DFT results

Q: What does r²SCAN+rVV10 with HSE06 band edges give for the silver(111)–barium sulfate (100) interface?
A: The Schottky barrier height for electrons is 3.20 eV.

Q: What does r²SCAN+rVV10 with HSE06 band edges give for FeNi3(110) (Pm-3m) on silver oxide (110) (Pn-3m) (remark: this method failed a lab check: a barrier's change between two metals on one substrate)?
A: The Schottky barrier height for electrons is 0.03 eV and the Schottky barrier height for holes is 1.00 eV.